amorphous HfSiO4, Co on Si's site, mean over sites
functional: HSE06 hybrid DFT
remark: this method failed its lab check; a learned potential made the glass; only 3 of 6 sites gave a value
effective Hubbard U in charge state 0: 1.65 eV